{"formula": "Zr2InN MAX phase", "case": "+1.5% uniaxial strain along [0001]", "xc": "r2SCAN", "lowest optical-branch frequency at the BZ center (negative for an imaginary mode) [cm-1]": 63.37}
{"formula": "Ga4PBi3", "sg": "R3m, No. 160", "xc": "PBEsol", "lowest optical-branch frequency at the BZ center (negative for an imaginary mode) [cm-1]": 26.18}
{"formula": "In2AlP2As", "sg": "P-3m1, No. 164", "xc": "r2SCAN", "lowest optical-branch frequency at the BZ center (negative for an imaginary mode) [cm-1]": 74.16}
{"formula": "CuAl2-type FeGe2", "case": "+2.4% biaxial strain in the (110) plane", "xc": "HSE06", "remark": "doubtful", "lowest optical-branch frequency at the BZ center (negative for an imaginary mode) [cm-1]": -431.9}
{"formula": "ZnY2", "sg": "P4/mmm", "xc": "PET-MAD-S 1.6 (machine-learned potential)", "lowest optical-branch frequency at the BZ center (negative for an imaginary mode) [cm-1]": 67.16}
{"formula": "ZnInAlSe3Te", "sg": "P1, No. 1", "xc": "PBEsol", "lowest optical-branch frequency at the BZ center (negative for an imaginary mode) [cm-1]": 64.74}
{"formula": "TiNbMoAl", "sg": "P4mm, No. 99", "xc": "MACE-MPA-0 (machine-learned potential)", "lowest optical-branch frequency at the BZ center (negative for an imaginary mode) [cm-1]": 127.1}
{"formula": "Ti3Cu4Ge2", "sg": "P-62m, No. 189", "xc": "MACE-MPA-0 (machine-learned potential)", "lowest optical-branch frequency at the BZ center (negative for an imaginary mode) [cm-1]": 90.88}
{"formula": "W3Ru4Ti", "sg": "I4/mmm, No. 139", "xc": "PBEsol", "lowest optical-branch frequency at the BZ center (negative for an imaginary mode) [cm-1]": 102.6}
{"formula": "Mg3TaN3", "sg": "Cmcm, No. 63", "xc": "r2SCAN", "lowest optical-branch frequency at the BZ center (negative for an imaginary mode) [cm-1]": 43.01}
{"formula": "B2CSe", "sg": "I-42d, No. 122", "xc": "PBEsol", "lowest optical-branch frequency at the BZ center (negative for an imaginary mode) [cm-1]": 239.2}
{"formula": "BaCu2P4", "sg": "Fddd", "case": "on the lattice of BaAu2P4", "xc": "PBEsol", "lowest optical-branch frequency at the BZ center (negative for an imaginary mode) [cm-1]": -26.98}